Computed values

According to r²SCAN, SrP2 in P21/c has an energy above hull (E_hull) of 0.0 meV per atom, a cohesive energy (E_coh) of 3.81 eV/atom and a density ρ of 3.38 g cm⁻³.
At the r²SCAN+U shifted to the HSE06 gap level, BaCeO2Cl in P4mm shows an index of refraction at 589 nm for light polarized perpendicular to the c-axis of 1.83 and a n (E ∥ c, λ = 589 nm) of 1.76.
According to r²SCAN+rVV10, Tl2HgSnBr4 in C2/m has a DOS effective mass m_d* of the conduction band of 0.54 m_0, an effective density of states at the conduction band edge at room temperature of 9.9e+18 cm⁻³, an energy difference between the first and second conduction bands of 1.14 eV, a hole effective mass m_h* of 0.80 m_0, a hole DOS effective mass of 2.2 m_0 and a valence band effective density of states N_v at room temperature of 8.3e+19 cm⁻³.
At the r²SCAN level, calcite-type scandium orthoborate (remark: without LO-TO splitting) shows a highest optical phonon frequency at Γ of 1235 cm⁻¹.
According to r²SCAN, Sr2CaMoO6 in C2/m has a C11 of 227 GPa, a C12 of 60.1 GPa, a C13 of 90.8 GPa, a C22 of 207 GPa, a C23 of 95.2 GPa and a C33 of 209 GPa.
According to HSE, Al_Zn in Zn3SeS2 in Cc (4a (0, 0.08, 0)) has a (+/0) charge transition level above the VBM of 2.95 eV and a (+/0) charge transition level below the CBM of 0.03 eV.
At the GGA-PBEsol level, Y4AsP2Se in P2/m (remark: without LO-TO splitting) shows a highest optical phonon frequency at Γ of 306 cm⁻¹.
At the r²SCAN+rVV10 level, CaAgTaS4 in Cmcm shows an energy spacing of the two uppermost valence bands of 0.47 eV.